First-principles data

Na2PdF4 (space group P2_1/c) by r²SCAN + spin-orbit coupling -> thermopower S (undoped, best-conducting direction, 900 K) 1023 uV/K, intrinsic Seebeck coefficient along the second most conductive axis at 900 K -992 uV/K
PbHfS3 (space group Pnma) by r²SCAN + spin-orbit coupling -> intrinsic Seebeck coefficient at 900 K -287 uV/K
BaSr2As2 (space group P-3m1) by r²SCAN + spin-orbit coupling -> thermoelectric power of the undoped crystal parallel to the a axis at 900 K -510 uV/K, intrinsic Scc(900 K) -744 uV/K
RuP3 (space group P-1) by r²SCAN + spin-orbit coupling (remark: The undoped crystal's own electrons and holes change the coefficient by 10 μV/K or more up to 10¹⁸ per cm³ at 900 K, and the second set's often at heavier doping and lower temperature too. Those values hang on the gap, and on giving electrons and holes the same relaxation time. r2SCAN usually makes a gap too narrow. HSE06 gives these bands a gap of 1.91 eV) -> intrinsic Seebeck coefficient at 600 K -443 uV/K, intrinsic Seebeck coefficient at 900 K -292 uV/K
RbAuBr3 (space group C2/m) by r²SCAN + spin-orbit coupling (remark: The undoped crystal's own electrons and holes change the coefficient by 10 μV/K or more up to 10¹⁹ per cm³ at 600 K and up to 10²⁰ at 900 K, and the second set's often at heavier doping and lower temperature too. Those values, of which some even have their sign reversed, hang on the gap, and on giving electrons and holes the same relaxation time. r2SCAN usually makes a gap too narrow. HSE06 gives these bands a gap of 0.76 eV) -> thermopower S (undoped, best-conducting direction, 300 K) -494 uV/K, thermopower S (undoped, best-conducting direction, 600 K) -224 uV/K, thermopower S (undoped, best-conducting direction, 900 K) -146 uV/K, intrinsic Seebeck coefficient along the second most conductive axis at room temperature 145 uV/K, intrinsic Seebeck coefficient along the second most conductive axis at 600 K 42 uV/K, intrinsic Seebeck coefficient along the second most conductive axis at 900 K 6 uV/K
molybdenum sulfide selenide (space group P-6m2) by r²SCAN + spin-orbit coupling (remark: The undoped crystal's own electrons and holes change the coefficient by 10 μV/K or more up to 10¹⁸ per cm³ at 600 K and up to 10¹⁹ at 900 K, and the second set's often at heavier doping and lower temperature too. Those values hang on the gap, and on giving electrons and holes the same relaxation time. r2SCAN usually makes a gap too narrow. HSE06 gives these bands a gap of 0.97 eV) -> intrinsic Seebeck coefficient at 600 K -99 uV/K, intrinsic Seebeck coefficient at 900 K -67 uV/K
WMoSe4 (space group P-3m1) by HSE06 + spin-orbit coupling -> thermoelectric power of the undoped crystal parallel to the a axis at 900 K 65 uV/K
Ag2CdSiTe2Se2 (space group Fmm2) by HSE06 + spin-orbit coupling -> thermoelectric power of the undoped crystal parallel to the a axis at 600 K -123 uV/K, thermoelectric power of the undoped crystal parallel to the a axis at 900 K -60 uV/K, intrinsic Seebeck coefficient along the b axis at 600 K -682 uV/K, intrinsic Seebeck coefficient along the b axis at 900 K -485 uV/K, intrinsic Scc(600 K) -730 uV/K, intrinsic Scc(900 K) -504 uV/K
ordered Mg0.125Cd0.875Te (space group F-43m) by r²SCAN + spin-orbit coupling -> intrinsic Seebeck coefficient at 600 K -662 uV/K, intrinsic Seebeck coefficient at 900 K -431 uV/K
PrBi2O4Br (space group P4/mmm) by r²SCAN + spin-orbit coupling -> thermoelectric power of the undoped crystal parallel to the a axis at 900 K -549 uV/K, intrinsic Scc(900 K) -248 uV/K
Bi4In2S9 (space group P-3c1) by HSE06 + spin-orbit coupling -> thermoelectric power of the undoped crystal parallel to the a axis at 600 K -405 uV/K, thermoelectric power of the undoped crystal parallel to the a axis at 900 K -269 uV/K
SrAgScS3 (space group P2_1/m) by r²SCAN + spin-orbit coupling (remark: The undoped crystal's own electrons and holes change the coefficient by 10 μV/K or more up to 10¹⁸ per cm³ at 900 K, and the second set's often at heavier doping and lower temperature too. Those values hang on the gap, and on giving electrons and holes the same relaxation time. r2SCAN usually makes a gap too narrow. HSE06 gives these bands a gap of 1.61 eV) -> thermopower S (undoped, best-conducting direction, 600 K) 51 uV/K, thermopower S (undoped, best-conducting direction, 900 K) 15 uV/K, intrinsic Seebeck coefficient along the second most conductive axis at 600 K -670 uV/K, intrinsic Seebeck coefficient along the second most conductive axis at 900 K -521 uV/K, zero-doping Seebeck coefficient at 600 K in the third most conductive principal direction -391 uV/K, zero-doping Seebeck coefficient at 900 K in the third most conductive principal direction -285 uV/K
silver copper sulfide (space group Pnma) by r²SCAN + spin-orbit coupling (remark: The undoped crystal's own electrons and holes change the coefficient by 10 μV/K or more up to 10¹⁸ per cm³ at 600 K and up to 10¹⁹ at 900 K, and the second set's often at heavier doping and lower temperature too. Those values, of which some even have their sign reversed, hang on the gap, and on giving electrons and holes the same relaxation time. r2SCAN usually makes a gap too narrow) -> intrinsic Seebeck coefficient at 600 K -34 uV/K, intrinsic Seebeck coefficient at 900 K -74 uV/K
YNbPt2Sn2 (space group Pmn21) by r²SCAN + spin-orbit coupling (remark: The undoped crystal's own electrons and holes change the coefficient by 10 μV/K or more up to 10¹⁸ per cm³ at 600 K and up to 10¹⁹ at 900 K, and the second set's often at heavier doping and lower temperature too. Those values, of which some even have their sign reversed, hang on the gap, and on giving electrons and holes the same relaxation time. HSE06 gives these bands a gap of 0.93 eV) -> intrinsic Seebeck coefficient at room temperature -133 uV/K, intrinsic Seebeck coefficient at 600 K -87 uV/K, intrinsic Seebeck coefficient at 900 K -74 uV/K
PbTi2O6 (space group C2/m) by r²SCAN + spin-orbit coupling (remark: The undoped crystal's own electrons and holes change the coefficient by 10 μV/K or more up to 10¹⁸ per cm³ at 900 K, and the second set's often at heavier doping and lower temperature too. Those values hang on the gap, and on giving electrons and holes the same relaxation time. r2SCAN usually makes a gap too narrow. HSE06 gives these bands a gap of 2.24 eV) -> intrinsic Seebeck coefficient at 900 K -431 uV/K
half-Heusler TiPtSn by r²SCAN + spin-orbit coupling (remark: The undoped crystal's own electrons and holes change the coefficient by 10 μV/K or more up to 10¹⁸ per cm³ at 600 K and up to 10¹⁹ at 900 K, and the second set's often at heavier doping and lower temperature too. Those values hang on the gap, and on giving electrons and holes the same relaxation time) -> intrinsic Seebeck coefficient at 600 K -42 uV/K, intrinsic Seebeck coefficient at 900 K 36 uV/K